Calculated properties

- cubic Y3Fe2Al3O12 (Ia-3d, no. 230): HSE06 hybrid DFT calculated direct band gap 4.22 eV
- SnH2F2 (Im-3m): r2SCAN+rVV10 calculated direct band gap 5.10 eV
- monoclinic Ba2SnP2 (P21/c, no. 14): HSE06 hybrid DFT calculated direct band gap 0.81 eV, calculated band gap including spin-orbit coupling 0.78 eV, calculated minimum vertical band gap in the presence of SOC 0.80 eV
- monoclinic C14H10CdN12S2 (C2/c, no. 15): HSE06 hybrid DFT calculated direct band gap 3.74 eV, calculated band gap including spin-orbit coupling 3.70 eV